First-principles data

compound & space group & method & exfoliation energy without layer relaxation [meV Å⁻²] & interlayer distance in the bulk crystal [angstrom] & minimum interatomic separation between neighbouring layers [angstrom] \\
\hline
C6H5Ag2ClO5S & P21/c & r2SCAN+rVV10 & 27.7 & 9.31 & 1.84 \\